At the r²SCAN level, Ga₂AlB₂As₅ (space group Cm, No. 8) ((010) plane strained biaxially by -1%) shows a longest distance from B to its first shell of neighbours of 2.215 Å and a strain normal to the (010) plane of 0.465 %.